{"formula": "(-212) Zr13Mg4O30 surface", "sg": "P-1, triclinic", "xc": "r2SCAN meta-GGA", "surface energy γ [J/m²]": 1.00}